DFT results

## Ti2Ag2Cu2AlGa (P-4m2, #115)
r2SCAN results
unit cell volume (8 atoms): 119.7 Å³

## Mg3Zn2Se5 (I-4m2, #119)
vdW-DF-cx results
cell volume V: 497.8 Å³
number of formula units Z: 2

## Li4Br2IClF4 (Amm2)
r2SCAN results
unit-cell volume (Z = 2): 433.8 Å³
volume per atom: 18.08 Å³

## AgCuZnSiTe4 (I-4, #82)
r2SCAN results
cell volume: 450.9 Å³
number of atoms in the cell: 16

## L10 NiPd (P4/mmm)
r2SCAN results
conventional cell volume: 25.82 Å³
number of atoms in the cell: 2

## BN (boron nitride) (F-43m, #216)
PBE results
cell volume: 47.61 Å³
number of formula units Z: 4

## 4H-silicon carbide (P6_3mc, #186)
PET-OMAD-S (machine-learned potential) results
unit-cell volume: 82.82 Å³
number of atoms in the cell: 8

## LaRuSn (Pnma)
r2SCAN results
unit cell volume: 280.1 Å³
number of formula units Z: 4

## TaFeAs (P-62m, #189)
PET-OMat-S (machine-learned potential) results
conventional cell volume (9 atoms): 126.7 Å³

## Pb2SSe (Amm2)
rVV10 results
unit-cell volume: 227.5 Å³
number of atoms in the cell: 8

## Co2Ni7Cu19 (P4mm, #99)
PBE results
volume of the unit cell: 323.1 Å³
number of formula units Z: 1

## CsPd5As3 (Cmcm, #63)
r2SCAN results
cell volume (Z = 4): 715.3 Å³

## Pd4NiCuSn2 (Pmmm)
HSE06 results
cell volume V (8 atoms): 121.0 Å³
volume per atom: 15.13 Å³

## chalcopyrite zinc silicon nitride
r2SCAN results
unit cell volume (Z = 4): 163.6 Å³

## Mg2Co3Pt3C2 (P-4m2, #115)
MACE-MPA-0 (machine-learned potential) results
volume of the unit cell: 125.4 Å³
number of formula units Z: 1

## Fe (iron) (I4/mmm, #139)
r2SCAN results
unit-cell volume: 22.86 Å³
number of atoms in the cell: 2
volume per atom: 11.43 Å³

## orthorhombic barium disilicide
CHGNet 0.3.0 (machine-learned potential) results
cell volume V (Z = 8): 708.9 Å³

## Ti3ZnN (P6_3/mmc, #194)
PBEsol results
unit-cell volume (Z = 2): 133.5 Å³

## ScMoN2 (P-1, #2)
r2SCAN results
volume of the unit cell (Z = 4): 167.8 Å³
volume per atom: 10.49 Å³

## CaI3(SCN) (Pmn2_1, #31)
r²SCAN+rVV10 results
volume of the unit cell (Z = 2): 421.0 Å³

## W4SSe7 (P3m1, #156)
rev-vdW-DF2 results
volume of the unit cell: 243.1 Å³
number of formula units Z: 1
volume per atom: 20.26 Å³

## In4Se5S (Cm, #8)
rVV10 results
volume of the conventional unit cell (20 atoms): 530.2 Å³
volume per atom: 26.51 Å³

## Nb3WO8 (Cmmm, #65)
r2SCAN results
volume of the unit cell (24 atoms): 279.5 Å³

## LiPdH2 (R-3m, #166)
r2SCAN results
cell volume (hexagonal axes): 106.2 Å³
number of formula units Z: 3